[r2SCAN+rVV10] orthorhombic La₇GeP₅ (space group Cmcm): states at the Fermi level = 0.24 per eV per atom
[r2SCAN] monoclinic Zn₈Ga₂Al (space group C2/m): states at the Fermi level = 0.24 per eV per atom
[r2SCAN] orthorhombic BaAgIn₂Sn (space group Imm2): states at the Fermi level = 0.28 per eV per atom
[r2SCAN+rVV10] MnPt2Te6 (space group C2/m): states at the Fermi level = 0.28 per eV per atom
[r2SCAN+rVV10] orthorhombic Sr₅In₂Bi₆ (space group Pbam): states at the Fermi level = 0.16 per eV per atom
[r2SCAN] orthorhombic Y₆RuRh₅ (space group Cmmm): states at the Fermi level = 0.39 per eV per atom
[r2SCAN] orthorhombic Ni₃Pd₃Sn₂ (space group Pmmm): states at the Fermi level = 0.39 per eV per atom
[r2SCAN] AmS2 (space group P21/c): states at the Fermi level = 0.89 per eV per atom
[r2SCAN] orthorhombic Sc₃Ag₄Al₄ (space group Immm): states at the Fermi level = 0.51 per eV per atom
[r2SCAN] tetragonal TiPd₄Zn₂In (space group P4/mmm): states at the Fermi level = 0.51 per eV per atom
[r2SCAN] SrPtGa3 (space group Cmcm): states at the Fermi level = 0.26 per eV per atom
[r2SCAN] tetragonal La₂Ni₄AgP₃ (space group P-4m2): states at the Fermi level = 0.49 per eV per atom